DFT results

Calculations on Ti2GaP (R-3m) with PET-MAD-S 1.6 (machine-learned potential) yield a lowest optical phonon frequency at Γ (imaginary shown as negative) of 168.0 cm-1. With Stillinger-Weber (force field), we obtain for CdZn2S2Se (C222) (+1.5% biaxial strain in the (001) plane, other dimensions held) (remark: doubtful: it relaxed to a cell whose proportions differ from the given one's by over 8%; without LO-TO splitting) a highest Γ-point phonon frequency of 377 cm-1. Calculations on NiAuS₂ (R-3m) with r²SCAN yield a G of 28 GPa and an E-modulus of 77 GPa. Calculations on Ag₂Au₉Zn (P4/mmm) with r²SCAN yield an EFG tensor eigenvalue Vzz for Ag of 0.27 ×10²¹ V/m², an Ag-site field-gradient asymmetry parameter of 0.00, an EFG tensor eigenvalue Vzz for Zn of -0.46 ×10²¹ V/m², a Zn-site field-gradient asymmetry parameter of 0.00, an absolute value of the nuclear quadrupole coupling constant of zinc of 1.37 MHz and a highest nuclear quadrupole resonance frequency of zinc of 0.411 MHz. Calculations on Cr2MnRh6 (C2/m) with r²SCAN yield a Fermi-level DOS projected onto Cr 3d orbitals (per eV per Cr atom) of 0.74, a Fermi-level DOS projected onto Mn 3d orbitals (per eV per Mn atom) of 0.38 and a Fermi-level DOS projected onto Rh 4d orbitals (per eV per Rh atom) of 0.81. With r²SCAN+rVV10, we obtain for calcium dihydrogen arsenate (P-1) a net magnetic moment μ of 0.00 μB per atom. With GGA-PBEsol, we obtain for KLi₆AsO₆ (R-3m) a volume per atom of 9.3 Å3/atom. Calculations on a TaSi₂ contact on Si (100), with segregated S with r²SCAN with HSE06 band edges (remark: this method failed its lab check) yield an Ec − EF at the interface of 0.53 eV and an EF − Ev at the interface of 0.58 eV. Calculations on BBO (Pbcn) with r²SCAN shifted to the HSE06 gap yield a na(589 nm) of 1.67, a refractive index at 589 nm for light polarized along b of 1.64 and an index of refraction for c-polarized light (589 nm) of 1.58. As measured, BaB2O4 (β, R3c) has a refractive index of 1.66 (single crystal, in the basal plane) and a refractive index of 1.54 (single crystal, at 1064 nm, along c, 293 K). With derived from AMSET without the carriers' screening of phonons (r²SCAN's bands fitted to HSE06's, with spin-orbit coupling), and from the phonons' Boltzmann equation (r²SCAN+rVV10), we obtain for Mg₃HgTe₄ (P-43m) a dimensionless figure of merit at 600 K, optimized over hole concentration, with the phonon thermal conductivity scaled from 300 K of 0.378. Calculations on Nb on the Ti site in karrooite (magnesium dititanate) with r²SCAN with HSE06 band edges (remark: further charges may be stable) yield an emission FWHM at 300 K for hole capture in charge state 0 of 0.51 eV. Calculations on KMgScCl₆ (P-31c) with HSE yield a calculated band gap of 5.76 eV.